CrO5Sb in C2/c | r2SCAN+U | average QTAIM charge of Cr 2.17 e | average QTAIM charge of Sb 3.12 e | average QTAIM charge of O -1.06 e